DFT results

- RaOsF$_6$ (space group R-3m, rhombohedral): HSE06 computed minimum direct band gap 2.30 eV
- Ge$_5$SSe$_2$Te$_2$ (space group R3m, rhombohedral): TASK (remark: doubtful: the gap is so narrow that the bands may be crossed or inverted) computed band gap E$_g$ 0.1 eV
- TaNb$_3$(PO$_4$)$_6$ (space group R3, rhombohedral): r2SCAN Bader partial charge averaged over Ta sites 3.17 e, Bader partial charge averaged over Nb sites 2.81 e, Bader partial charge averaged over P sites 3.92 e, Bader partial charge averaged over O sites -1.46 e
- wurtz-kesterite copper zinc silicon sulfide: Boltzmann equation in r²SCAN ratio of coherence conductivity κ$_c$ to total lattice thermal conductivity κ$_L$ at 300 K (BTE with the r2SCAN functional) 2.00 %, κ$_L$ anisotropy (max/min) at 300 K from the r²SCAN phonon BTE 1.18, κ$_{lat}$ along the lowest-conductivity axis (T = 300 K, BTE, r²SCAN) 5.69 W/mK, mean relative phonon linewidth at 300 K (BTE, r2SCAN) 2.60 %, r2SCAN direction-averaged lattice thermal conductivity κ$_L$ at 300 K 6.09 W/mK
- Co$_3$NiSi$_8$ (space group P4/mmm, tetragonal), Al on the Co site (Al$_\text{Co}$) (site 1 of 2), sublattice concentration 1/12: r2SCAN N(E) within ~0.4 eV of E$_F$ 0.204 states/eV per atom
- ThGa$_2$(1 1 0) surface (space group I4$_1$/amd, tetragonal): r2SCAN work function φ 3.8 eV
- Ti8SiC3 (space group R-3m), +1.2% biaxial strain in the (10-10) plane: PET-OMat-S (machine-learned potential) cell volume per atom 15 Å³/atom
- ScZrZn$_6$ (space group P-6m2, hexagonal), in the YZrZn$_6$ lattice: r²SCAN+D3(BJ)-ATM N(E) within ~0.2 eV of E$_F$ 0.430 states/eV per atom
- Ca$_3$Pd$_2$Zn$_2$P$_4$ (space group P-3m1, trigonal): r2SCAN Ca-3d N(E$_F$) per eV per Ca atom 0.15, Pd-4d N(E$_F$) per eV per Pd atom 0.46, Zn-3d N(E$_F$) per eV per Zn atom 0.001, P-3p N(E$_F$) per eV per P atom 0.36
- Bi2OTe2 (space group P4/nmm): HSE06+D3 computed minimum direct band gap 0.96 eV, computed E$_g$^SOC 0.39 eV, density 8.61 g cm⁻³, signed distance to the hull of all other phases (positive above) 118 meV per atom
- BeIn2Se4 (space group I-4): r²SCAN+rVV10 cell volume per atom 25 Å³/atom
- FrTe$_2$O$_6$ (space group R-3m, rhombohedral): r²SCAN shifted to the HSE06 gap refractive index at 589 nm (E ⊥ c) 3.11, c-axis refractive index at 589 nm 3.10
- InAlO$_2$ (space group R-3m, rhombohedral), temperature: 300: HSE06 (remark: metallic, and in good metals electrons carry most of the heat; the lattice part leaves out scattering by electrons, so may be too high) HSE06 lattice thermal conductivity κ$_{lat}$ in the c direction at 300 K from the phonon Boltzmann equation 24.60 W/mK
- BaSbO3 (space group C2/m): r2SCAN minimum Sb–O interatomic distance 2.01 Å, minimum Ba–O interatomic distance 2.81 Å
- CoInSn (space group P4mm, tetragonal), pressurized to 4 GPa: PBEsol net magnetic moment μ 0.2 μB/atom
- HfTaNbIr (space group F-43m, cubic): r2SCAN E$_f$ -0.5 eV atom⁻¹
- wurtzite gallium nitride (space group P6$_3$mc, hexagonal), Mg on the Ga site next to a Be interstitial defect (Mg$_\text{Ga}$–Be$_\text{i}$): r2SCAN pairing energy for Mg$_\text{Ga}^{-1}$ + Be$_\text{i}^{+2}$ -> (Mg$_\text{Ga}$–Be$_\text{i}$)$^{+1}$ (> 0 is attractive) 1.24 eV
- Y$_3$Al$_3$Ge$_2$ (space group Cmcm, orthorhombic): r2SCAN plasma energy ħω_p 2.90 eV, r.m.s. Fermi speed 4.25 ×10⁵ m/s, ρ$_{0λ}$ product 26.2 ×10⁻¹⁶ Ω m², lowest plasma frequency ω$_p$ 2.80 eV, maximum plasma energy ħω_p 3.06 eV, product of resistivity and electron mean free path along the most favourable axis 24.1 ×10⁻¹⁶ Ω m²
- Hf$_2$ZrPd (space group P4/mmm, tetragonal): r2SCAN ⟨V$_{Bader}$⟩(Hf) 19.5 Å³, ⟨V$_{Bader}$⟩(Zr) 19.3 Å³, ⟨V$_{Bader}$⟩(Pd) 22.4 Å³
- La$_4$Ir$_2$Sn (space group Cmcm, orthorhombic): r2SCAN La 5d orbital occupancy per atom 2.0, band center ε_5d − E$_F$ of occupied La states -2.27 eV, La 4f orbital occupancy per atom 0.2, band center ε_4f − E$_F$ of occupied La states -2.00 eV, Ir 5d orbital occupancy per atom 8.0, band center ε_5d − E$_F$ of occupied Ir states -2.64 eV
- Ba$_2$LaAlTe$_5$ (space group Cmc2$_1$, orthorhombic), T/K = 300: r²SCAN+rVV10 median phonon mean free path for heat conduction 20 nm, median group speed of heat-conducting phonon modes 1.4 km/s, median τ of heat-carrying phonons 12 ps
- crystalline Mo3TaN4 on amorphous Al2O3: r²SCAN with HSE06 band edges (remark: a learned potential made the glass; doubtful) Schottky barrier height for holes 4.609 eV
- Ca$_2$SiGeO$_6$ (space group R-3m, rhombohedral), superlattice period 2 + 2: HSE06 hole eff. mass (directional harmonic avg.) 0.896 m0
- V$_6$RhCu (space group Pm-3, cubic): r2SCAN E$_f$ -0.2 eV atom⁻¹
- KSc2W6Si6N18 (space group C2/m): r2SCAN density 6.72 g cm⁻³, cohesion energy 6.31 eV atom⁻¹, total DOS at the Fermi energy 0.17 per eV per atom
- Sr$_8$Pt$_2$Au$_3$ (space group Cmmm, orthorhombic): r2SCAN absorption cross section per unit volume of a small sphere in water from 400 to 700 nm 43 μm²/μm³, absorption cross section per unit volume of a small sphere in water from 700 to 1350 nm 6.5 μm²/μm³
- MgZnS2 (space group Pna21): r2SCAN computed E$_g$ (nonpolar reference) 2.43 eV
- K2Na3LiI6 (space group C2/m): r²SCAN+rVV10 ΔE$_{hull}$ 29 meV per atom, cohesion energy 2.80 eV atom⁻¹, density 3.60 g cm⁻³, formation energy with SOC -1.485 eV atom⁻¹
- Ba$_4$PtO$_6$ (space group R-3c, rhombohedral), holes in the valence band: r²SCAN + spin-orbit coupling thermopower S with 1e+18 carriers/cm³ at 900 K 767 μV K⁻¹, thermopower S with 1e+19 carriers/cm³ at 900 K 569 μV K⁻¹, thermopower S with 1e+20 carriers/cm³ at 900 K 371 μV K⁻¹, thermopower S with 1e+21 carriers/cm³ at 900 K 180 μV K⁻¹
- Sr$_2$Rh$_3$IrGe$_4$ (space group P-4m2, tetragonal): r2SCAN cell volume per atom 19 Å³/atom
- HgCd2S3 (space group Cmc21), (100) surface, ending in HgS over CdS, from the bulk band edges: HSE06 surface ionization potential (IP) 5.9 eV
- GdAcO$_3$ (space group Pnma, orthorhombic): r2SCAN EFG tensor eigenvalue V$_{zz}$ for Gd 6.17 ×10²¹ V/m², η$_Q$(Gd) 0.60, magnitude of the Gd quadrupole coupling constant 189 MHz, highest NQR transition frequency for Gd 100 MHz, EFG tensor eigenvalue V$_{zz}$ for Ac -32.7 ×10²¹ V/m², η$_Q$(Ac) 0.54